Compound, Space group, Method, Result
Cu2ZrS3, P21/m, r²SCAN+rVV10 shifted to the HSE06 gap, theoretical onset above band gap 0.07 eV; onset of direct absorption at 10 per μm 2.16 eV; direct absorption at 589 nm 6.7 per μm; efficiency of an ideal solar cell 0.5 μm thick by direct absorption 29.5 %
MgZnTe2, Pmc21, r²SCAN+rVV10 shifted to the HSE06 gap, theoretical onset above band gap 0.07 eV; onset of direct absorption at 10 per μm 3.73 eV; direct absorption at 589 nm 0.00 per μm; efficiency of an ideal solar cell 0.5 μm thick by direct absorption 9.2 %
Ca2GaGeP, P21/m, r²SCAN+rVV10 shifted to the HSE06 gap, theoretical onset above band gap 0.90 eV; onset of direct absorption at 10 per μm 1.34 eV; direct absorption at 589 nm 34 per μm; efficiency of an ideal solar cell 0.5 μm thick by direct absorption 3.3 %
InAlS2, C2/m, r²SCAN+rVV10 shifted to the HSE06 gap, theoretical onset above band gap 0.52 eV; onset of direct absorption at 10 per μm 1.99 eV; direct absorption at 589 nm 11 per μm; efficiency of an ideal solar cell 0.5 μm thick by direct absorption 18.0 %
V3O5F, P-1, r²SCAN+U shifted to the HSE06 gap, theoretical onset above band gap 0.10 eV; onset of direct absorption at 10 per μm 1.95 eV; direct absorption at 589 nm 21 per μm; efficiency of an ideal solar cell 0.5 μm thick by direct absorption 25.3 %
Sr2ZnSnSe5, Cmc21, r²SCAN+rVV10 shifted to the HSE06 gap, theoretical onset above band gap 0.06 eV; onset of direct absorption at 10 per μm 2.13 eV; direct absorption at 589 nm 9.5 per μm; efficiency of an ideal solar cell 0.5 μm thick by direct absorption 18.3 %
Y4N2SeS2, C2/m, r²SCAN shifted to the HSE06 gap, theoretical onset above band gap 1.03 eV; onset of direct absorption at 10 per μm 3.54 eV; direct absorption at 589 nm 0.00 per μm; efficiency of an ideal solar cell 0.5 μm thick by direct absorption 4.3 %
YCrO4, I4122, r²SCAN+U shifted to the HSE06 gap, theoretical onset above band gap 0.32 eV; onset of direct absorption at 10 per μm 2.34 eV; direct absorption at 589 nm 0.00 per μm; efficiency of an ideal solar cell 0.5 μm thick by direct absorption 9.4 %
K3TaPo2Se2, Fmm2, r²SCAN shifted to the HSE06 gap + spin-orbit coupling, theoretical onset above band gap 0.04 eV; onset of direct absorption at 10 per μm 2.40 eV; direct absorption at 589 nm 6.6 per μm; efficiency of an ideal solar cell 0.5 μm thick by direct absorption 28.5 %
Ba2Bi2O2Se3, C2/m, r²SCAN+rVV10 shifted to the HSE06 gap, theoretical onset above band gap 0.12 eV; onset of direct absorption at 10 per μm 2.67 eV; direct absorption at 589 nm 1.6 per μm; efficiency of an ideal solar cell 0.5 μm thick by direct absorption 20.7 %
CsNa2Cu3P2, R-3m, r²SCAN shifted to the HSE06 gap, theoretical onset above band gap 0.01 eV; onset of direct absorption at 10 per μm 2.00 eV; efficiency of an ideal solar cell 0.5 μm thick by direct absorption 32.7 %
Rb5RuO4F2, Amm2, r²SCAN shifted to the HSE06 gap, theoretical onset above band gap 0.91 eV; onset of direct absorption at 10 per μm 3.19 eV; direct absorption at 589 nm 0.00 per μm; efficiency of an ideal solar cell 0.5 μm thick by direct absorption 4.5 %